Simulation summary

r2SCAN with HSE06 band edges gives the crystalline W3Al/amorphous ZrO2 interface, interfacial oxygen 2 nm⁻² (remark: a learned potential made the glass; doubtful) a Schottky barrier Φ_p of 3.886 eV.
r2SCAN with HSE06 band edges predicts that the crystalline MoZrC2/amorphous ZrO2 interface (remark: a learned potential made the glass; doubtful) has a Schottky barrier Φ_p of 3.643 eV.
r2SCAN with HSE06 band edges predicts that the largely disordered Zr3Ni/amorphous Al2O3 interface, interfacial oxygen 7 nm⁻² (remark: a learned potential made the glass; doubtful) has a Schottky barrier Φ_p of 4.855 eV.
r2SCAN+rVV10 with HSE06 band edges gives monolayer BiOI on Pd(111) (remark: this method failed a lab check: a barrier's change between two contacts, against spectra) a Schottky barrier Φ_p of 2.286 eV.
r2SCAN with HSE06 band edges predicts that the Zn3Pt/amorphous HfO2 interface (remark: a learned potential made the glass; doubtful) has a Schottky barrier Φ_p of 3.852 eV.
r2SCAN with HSE06 band edges predicts that Al on In2AsP(001) (remark: this method failed a lab check: a barrier's change between two contacts on one III–V crystal; this method failed a lab check: a barrier's change between two nitrides or other such compounds on Si or Ge) has a Schottky barrier Φ_p of 0.82 eV.
r2SCAN with HSE06 band edges gives the crystalline Ti3YN4/amorphous Al2O3 interface, interfacial oxygen 4.5 nm⁻² (remark: a learned potential made the glass; doubtful) a Schottky barrier Φ_p of 3.473 eV.
r2SCAN with HSE06 band edges predicts that the crystalline Ta3NbC4/amorphous ZrO2 interface, interfacial oxygen 2 nm⁻² (remark: a learned potential made the glass; doubtful) has a Schottky barrier Φ_p of 3.435 eV.
r2SCAN with HSE06 band edges predicts that the crystalline Ta3MoN4/amorphous ZrO2 interface, interfacial oxygen 2 nm⁻² (remark: a learned potential made the glass; doubtful) has a Schottky barrier Φ_p of 2.874 eV.
r2SCAN with HSE06 band edges predicts that the HfPt/amorphous HfO2 interface (remark: a learned potential made the glass; doubtful) has a Schottky barrier Φ_p of 4.28 eV.
r2SCAN with hybrid band edges gives amorphous Si0.9La0.1O1.67N0.19 on GaN (remark: a learned potential made the glass) a band offset VBM(GaN) − VBM(Si0.9La0.1O1.67N0.19) of 0.719 eV.
r2SCAN with HSE06 band edges predicts that NbPt on amorphous SiO2 (remark: a learned potential made the glass; doubtful) has a Schottky barrier Φ_p of 4.973 eV.